formula  space group  method  result
AlGa₆Mg₁₂  R3̄  r2SCAN meta-GGA  unscreened plasma energy of free electrons 5.37 eV; lowest plasmon 12.62 eV; plasmonic quality −ε1/ε2 at 633 nm 1.6; sunlight absorbed by an opaque piece 15 %; daylight through a 10 nm film 14 %; width of hyperbolic range 0.00 eV
Ni₅Sc  Cmmm  r2SCAN meta-GGA  unscreened plasma energy of free electrons 3.87 eV; least unscreened plasma energy over polarisations 3.19 eV; lowest plasmon 12.10 eV; plasmonic quality −ε1/ε2 at 633 nm 0.19; sunlight absorbed by an opaque piece 38 %; daylight through a 10 nm film 21 %